Computed values

TmScPt₆B₂ (P4mm) by PBE (remark: 4f moments left out) → net magnetic moment 0.00 μB/formula unit
Pt₃ZnGa₂ (P4/mmm) by r2SCAN → magnetic moment per formula unit 0.00 μB